When the (0001) surface of V3N2 in R-3c (7.1 Å film) is calculated with PBEsol, the calculated band gap is 0.00 eV.